First-principles data

Compound; Symmetry; Theory; Result
Ba2Ni3S5; Cmmm; LDA+SOC; "D(E) averaged from about 0.2 eV below to about 0.2 eV above E_F 1.036 states/eV per atom; highest spin moment of any atom 0.322 μ_B; maximum on-site orbital magnetic moment (absolute value) 0.051 μ_B"
KHgScF6; P-31c; r²SCAN; "magnitude of the Sc quadrupole coupling constant 7.82 MHz; highest nuclear quadrupole resonance frequency of scandium 1.68 MHz; electric field gradient V_zz at F 5.06 ×10²¹ V/m²; electric field gradient asymmetry η at the fluorine nucleus 0.69"
Cs4NaCr3Br12; Im-3m; r²SCAN+U+rVV10; "nearest-neighbour bond length d(Cr–Br) 2.50 Å; nearest-neighbour bond length d(Na–Br) 2.84 Å; nearest-neighbour bond length d(Cs–Br) 3.78 Å"
Mn2Co2NiIrAl2; P-4m2; r²SCAN; "interband contribution to ε_2 at 3 eV 18; interband contribution to ε_2 at 5 eV 7.9"